DFT results

Q: What does r2SCAN give for Ag6 Co1 [No. 148] (remark: doubtful: two programs disagree under PBEsol)?
A: The density of states within about 0.2 eV of the Fermi level is 0.302 states/eV per atom.

Task: estimate the r2SCAN+rVV10 result for AcAgTeSe [R-3m].
Answer: volume 31 Å³ per atom

Task: estimate the r2SCAN result for Al2 La1 Zn3 [No. 191].
Answer: density of states within about 0.2 eV of the Fermi level 0.474 states/eV per atom, Drude plasma energy (mean over directions) 5.270 eV, Drude plasma energy (in the basal plane) 5.231 eV, Drude plasma energy (along c) 5.348 eV, resistivity times mean free path, ρλ (mean over directions) 12.75 10⁻¹⁶ Ω m² and resistivity times mean free path, ρλ (in the basal plane) 12.77 10⁻¹⁶ Ω m²

Task: estimate the r2SCAN+rVV10 with HSE06 band edges result for fluorine at the selenium position in Ag2 Be1 Se4 Sn1 [No. 82] (at the allowed chemical potentials that minimize its formation energy).
Answer: formation energy with Fermi level in mid gap 1.92 eV

Q: What does HSE06 give for the (11-20) surface of CoPd [P-6m2] (4.0 Å film)?
A: The magnetic moment is 1.2 μB per atom.

Q: What does r2SCAN give for Y3SbP2 [P-3m1]?
A: The field gradient Vzz (Sb) is -1.96 ×10²¹ V/m², the field gradient's asymmetry (Sb) is 0.00, the quadrupole coupling size (Sb) is 25.8 MHz, the highest NQR line (Sb) is 7.74 MHz, the field gradient Vzz (P) is -0.41 ×10²¹ V/m² and the field gradient's asymmetry (P) is 0.00.

Q: What does HSE06 give for ordered Y3GeTe0.5S1.5 [No. 12]?
A: The calculated band gap with spin-orbit coupling is 0.00 eV.

Task: estimate the vdW-DF-cx result for Gd1 Mn1 O3 [No. 62].
Answer: formation energy -2.8 eV per atom

Q: What does r2SCAN+rVV10 give for Mg(SCN)2·4H2O [No. 14]?
A: The electrons per atom (filled shells, O 2p) is 5.1, the band centre from the valence band top (filled shells, O 2p) is -5.09 eV, the electrons per atom (filled shells, S 3p) is 4.3 and the band centre from the valence band top (filled shells, S 3p) is -1.93 eV.

Q: What does r2SCAN give for the oxygen-boron pair (O_As–B_Ga) in zincblende GaAs?
A: The transition level above valence band (+1/-1) is 0.46 eV.

Task: estimate the HSE06 result for the niobium self-interstitial in scheelite LuNbO4.
Answer: transition level above valence band (+2/+1) 3.34 eV, transition level below conduction band (+2/+1) 2.01 eV, transition level above valence band (0/-1) 4.50 eV and transition level below conduction band (0/-1) 0.85 eV

Task: estimate the r2SCAN+rVV10 result for Fr1 Pd1 Te1 [No. 12].
Answer: absorption of a small sphere in water (400 to 700 nm) 8.6 μm²/μm³ and absorption of a small sphere in water (700 to 1350 nm) 11 μm²/μm³

Q: What does r2SCAN50 give for As1 Li1 Rh1 Sc1 [No. 216] (keeping the LiScRhSb lattice)?
A: The calculated band gap is 2.0 eV.

Q: What does HSE06 + spin-orbit coupling give for electron carriers in ordered Ga0.5Al0.5N [No. 26]?
A: The Seebeck coefficient at 900 K (doping 1e+18 per cm³) is -466 μV/K, the Seebeck coefficient at 900 K (doping 1e+19 per cm³) is -272 μV/K and the Seebeck coefficient at 900 K (doping 1e+20 per cm³) is -106 μV/K.

Q: What does HSE06 give for C6H6N4 [P21/c]?
A: The calculated band gap is 4.6 eV.

Q: What does r2SCAN give for the (021) surface of O1 Sc4 Y1 [No. 63] (terminated by Y over Sc)?
A: The tensile surface stress averaged over directions is 1.3 N/m.